DFT results

Mn5Ge3(10-10) on top of La2SiO5(10-1) by r2SCAN+rVV10 with HSE06 band edges (remark: this method failed a lab check: a barrier's change between two metals on one substrate) → n-type Schottky barrier 2.47 eV, p-type Schottky barrier 3.77 eV
YAs on a Ga2AsP(001) substrate by r2SCAN with HSE06 band edges (remark: this method failed a lab check: a barrier's change between two contacts on one III–V crystal; this method failed a lab check: a barrier's change between two nitrides or other such compounds on Si or Ge) → n-type Schottky barrier 1.53 eV, p-type Schottky barrier 0.278 eV
Ti(10-10)/1L ZrSe2 junction by r2SCAN+rVV10 with HSE06 band edges (remark: the sheet didn't stay whole; this method failed a lab check: a barrier's change between two contacts, against spectra) → n-type Schottky barrier 0.561 eV, p-type Schottky barrier 0.482 eV
ZrSiS(001) on top of trigonal SiO2(01-11) by r2SCAN+rVV10 with HSE06 band edges (remark: this method failed a lab check: a barrier's change between two metals on one substrate) → n-type Schottky barrier 3.26 eV, p-type Schottky barrier 4.61 eV
TiAl(101)/Ti-terminated orthorhombic perovskite-structured CaTiO3(010) by r2SCAN+rVV10 with HSE06 band edges → n-type Schottky barrier 0.21 eV
ZrAl3(101) on top of InVO4(001), fit 2 by r2SCAN+rVV10 with HSE06 band edges (remark: this method failed a lab check: a barrier's change between two metals on one substrate) → n-type Schottky barrier 0.664 eV, p-type Schottky barrier 3.98 eV
ZrW2(110) on top of SiC(110) [F-43m] by r2SCAN+rVV10 with HSE06 band edges (remark: this method failed a lab check: a barrier's change between two metals on one substrate) → n-type Schottky barrier 0.22 eV, p-type Schottky barrier 2.01 eV
Cr3Si on a Si(111) substrate, with Pd segregated at the interface by r2SCAN with HSE06 band edges (remark: this method failed its lab check) → n-type Schottky barrier 0.48 eV, p-type Schottky barrier 0.64 eV